Computed values

[mBEEF] intermetallic Ir₂CdGa in P4/mmm: unit cell volume (4 atoms) = 59.65 Å³
[SevenNet-0 (machine-learned potential)] intermetallic Ir₁₀NiPt in I4/mmm: unit cell volume (24 atoms) = 346.8 Å³
[PBEsol] anti-B-sesquioxide-type Mg3N2 in C2/m: unit cell volume (30 atoms) = 346.7 Å³
[r²SCAN+U] Mn₂O₅S in C2/m: unit cell volume (32 atoms) = 444.5 Å³, volume per atom = 13.89 Å³